1. Ni3Sc4Zn (P4/mmm): r2SCAN optical absorption per unit volume of a small spherical particle in water between 400 and 700 nm 19 μm²/μm³, optical absorption per unit volume of a small spherical particle in water between 700 and 1350 nm 12 μm²/μm³